{"formula": "Nb3Ta2C2N3", "sg": "P-6m2", "xc": "DFT-PBEsol", "phonon-limited resistivity at 300 K [μΩ cm]": 28.9}
{"formula": "Zn2ZrGe2", "sg": "Cmcm", "xc": "DFT (r2SCAN)", "phonon-limited resistivity at 300 K [μΩ cm]": 35.0}
{"formula": "Nb6AlTe", "sg": "Pm-3", "xc": "DFT (r2SCAN)", "phonon-limited resistivity at 300 K [μΩ cm]": 180.0}
{"formula": "Zr3AgZn2", "sg": "P4mm", "xc": "DFT (r2SCAN)", "phonon-limited resistivity at 300 K [μΩ cm]": 45.2}
{"formula": "MgTi4N5", "sg": "Immm", "xc": "DFT (r2SCAN)", "phonon-limited resistivity at 300 K [μΩ cm]": 33.8}
{"formula": "AgNiLa", "sg": "Cmcm", "xc": "DFT (r2SCAN)", "phonon-limited resistivity at 300 K [μΩ cm]": 39.0}
{"formula": "NiLaSi2", "sg": "R3m", "xc": "DFT (r2SCAN)", "phonon-limited resistivity at 300 K [μΩ cm]": 35.5}
{"formula": "Ga2ZnIr2Mg", "sg": "P-3m1", "xc": "DFT (r2SCAN)", "phonon-limited resistivity at 300 K [μΩ cm]": 19.5}
{"formula": "InPdIr", "sg": "C2/m", "xc": "DFT-PBEsol", "phonon-limited resistivity at 300 K [μΩ cm]": 38.9}
{"formula": "Y2Ir2Li", "sg": "Immm", "xc": "DFT-PBEsol", "phonon-limited resistivity at 300 K [μΩ cm]": 17.1}
{"formula": "Pt2CoCr", "sg": "P4/mmm", "xc": "DFT-PBEsol", "phonon-limited resistivity at 300 K [μΩ cm]": 6.7}
{"formula": "TiMo2HfN2", "sg": "Pm", "case": "using the HfZr2TiN2 cell parameters", "xc": "DFT-PBEsol", "phonon-limited resistivity at 300 K [μΩ cm]": 87.7}
{"formula": "Bi2GaHf6", "sg": "P-62m", "xc": "PBEsol + spin-orbit coupling", "phonon-limited resistivity at 300 K [μΩ cm]": 53.0}
{"formula": "AlGa2Hf", "sg": "I4/mmm", "case": "using the TaGa2Al cell parameters", "xc": "DFT-PBEsol", "phonon-limited resistivity at 300 K [μΩ cm]": 9.6}
{"formula": "DyTaB4", "sg": "P6/mmm", "xc": "DFT (r2SCAN)", "phonon-limited resistivity at 300 K [μΩ cm]": 7.9}
{"formula": "Cu2RhIr", "sg": "P4mm", "xc": "DFT-PBEsol", "phonon-limited resistivity at 300 K [μΩ cm]": 15.4}
{"formula": "Al5Ni4Nb", "sg": "P4/mmm", "xc": "DFT (r2SCAN)", "phonon-limited resistivity at 300 K [μΩ cm]": 12.1}
{"formula": "SnHfTi2", "sg": "Cmcm", "case": "using the Ti2TaSn cell parameters", "xc": "DFT (r2SCAN)", "phonon-limited resistivity at 300 K [μΩ cm]": 41.2}
{"formula": "ZnYP", "sg": "P-6m2", "xc": "DFT-PBEsol", "remark": "doubtful", "phonon-limited resistivity at 300 K [μΩ cm]": 44.4}
{"formula": "VTa3C2Si2", "sg": "Pm", "xc": "DFT (r2SCAN)", "phonon-limited resistivity at 300 K [μΩ cm]": 34.7}
{"formula": "SrZn11", "sg": "I41/amd", "xc": "DFT (r2SCAN)", "phonon-limited resistivity at 300 K [μΩ cm]": 16.0}
{"formula": "Ti5MgN6", "sg": "C2/m", "xc": "DFT (r2SCAN)", "phonon-limited resistivity at 300 K [μΩ cm]": 25.6}
{"formula": "ordered Sc1.5In0.5N", "sg": "P63/mmc", "xc": "DFT (r2SCAN)", "phonon-limited resistivity at 300 K [μΩ cm]": 18.0}
{"formula": "Cu3Ge", "sg": "P4/mmm", "case": "on the lattice of Pd3Ge", "xc": "DFT-PBEsol", "phonon-limited resistivity at 300 K [μΩ cm]": 16.7}